First-principles data

Formula; Symmetry; Method; Remark; Result
TiWC₂; P6₃/mmc, No. 194; r2SCAN meta-GGA; -; conventional cell volume (8 atoms) 84.24 Å³
CoAgAl₅; Cm, No. 8; EAM (force field); doubtful: it relaxed to a cell whose proportions differ from the given one's by over 8%; "conventional cell volume 221.6 Å³; number of formula units Z 2; volume per atom 15.83 Å³"
Ta5Hg; P4/mmm; DFT-LDA; -; "conventional cell volume 106.3 Å³; number of formula units Z 1"
PtZrTiSe₆; Cm, No. 8; rev-vdW-DF2; -; conventional cell volume (Z = 2) 410.8 Å³
2H-gallium(III) antimonide; -; PET-OMat-S (machine-learned potential); -; "conventional cell volume (4 atoms) 120.1 Å³; volume per atom 30.04 Å³"
LiSrB₂; I4/mmm, No. 139; r²SCAN+rVV10; -; "conventional cell volume (Z = 4) 277.3 Å³; volume per atom 17.33 Å³"
HgZn₅S₃Se₃; P3m1, No. 156; WC; -; conventional cell volume (12 atoms) 266.7 Å³
rubidium niobate (RbNbO₃); P-1, No. 2; r2SCAN meta-GGA; -; conventional cell volume (20 atoms) 349.4 Å³
Be₅Ti; P6/mmm, No. 191; MS2; -; "conventional cell volume 55.74 Å³; number of formula units Z 1"
CoCuAl₂; Pmn2₁, No. 31; DFT (PBEsol); -; "conventional cell volume (8 atoms) 97.36 Å³; volume per atom 12.17 Å³"
Cu3Si; P4/mmm; PET-MAD-S 1.6 (machine-learned potential); -; conventional cell volume (Z = 1) 46.66 Å³
zirconium(II) chloride (ZrCl₂); Pnma, No. 62; r²SCAN+rVV10; -; conventional cell volume (12 atoms) 269.0 Å³
Ta₂Nb₃Fe; Cm, No. 8; PET-OMat-S (machine-learned potential); -; "conventional cell volume 204.8 Å³; number of formula units Z 2"
InAs; Cmcm; PET-MAD-S 1.6 (machine-learned potential); doubtful; conventional cell volume (Z = 12) 570.5 Å³
Mg₃ZnCd₂S₃Se₃; Cm, No. 8; PET-MAD-S 1.6 (machine-learned potential); -; "conventional cell volume 591.6 Å³; number of atoms in the cell 24"
ZnMg₂N₂; P-3m1, No. 164; MS2; -; conventional cell volume (Z = 1) 55.92 Å³
Y3Zn2Ga; P-3m1; PET-MAD-S 1.6 (machine-learned potential); -; "conventional cell volume 136.2 Å³; number of atoms in the cell 6"
Ba2Cu2Al; R-3m; r²SCAN+rVV10; -; "conventional cell volume (hexagonal axes, Z = 3) 457.5 Å³; volume per atom 30.50 Å³"
Hf₂W; I4/mmm, No. 139; r2SCAN meta-GGA; -; "conventional cell volume 119.5 Å³; number of formula units Z 2"
Ga₂SnBi₂; I4/mmm, No. 139; PBEsol+D3; -; "conventional cell volume 247.6 Å³; number of formula units Z 2"
zinc-blende SiGe; F-43m; AM05; -; "conventional cell volume (8 atoms) 170.1 Å³; volume per atom 21.26 Å³"
RbCsI2Se6; Pm; HSE06 hybrid DFT; -; conventional cell volume (10 atoms) 395.6 Å³
Y₂AuCd; Fm-3m, No. 225; SCAN+rVV10; -; "conventional cell volume (16 atoms) 378.4 Å³; volume per atom 23.65 Å³"
CoPtNi₂; R-3m, No. 166; EAM (force field); -; "conventional cell volume (hexagonal axes) 142.6 Å³; number of formula units Z 3"
Pb4Sb2S; I4/mmm; r2SCAN meta-GGA; -; "conventional cell volume 477.3 Å³; number of formula units Z 2"
Tl₃Al₅O₁₂; Ia-3d, No. 230; r2SCAN meta-GGA; -; conventional cell volume (160 atoms) 1754 Å³
Ba2Cu2MnO2Se2; I4/mmm; r2SCAN meta-GGA; -; "conventional cell volume (18 atoms) 337.6 Å³; volume per atom 18.75 Å³"
NaPbLaBr₆; P-31c, No. 163; r²SCAN+rVV10; -; "conventional cell volume 619.0 Å³; number of atoms in the cell 18"
TiPd₃Zn₂; P4/mmm, No. 123; DFT (PBEsol); -; conventional cell volume (6 atoms) 84.79 Å³
LiGd4O2N3; P3m1; r2SCAN meta-GGA; -; "conventional cell volume 147.8 Å³; number of formula units Z 1"
SrReO₃; P6₃mc, No. 186; vdW-DF-C09; -; "conventional cell volume (Z = 2) 139.1 Å³; volume per atom 13.91 Å³"
CsGeSbBr₆; P312, No. 149; r2SCAN meta-GGA; -; "conventional cell volume 372.8 Å³; number of atoms in the cell 9; volume per atom 41.42 Å³"